Simulation summary

Sc4GeSe3 (space group Cmmm, orthorhombic) / DFT-r2SCAN / mean interband ε2 from 800 to 2500 nm 5.9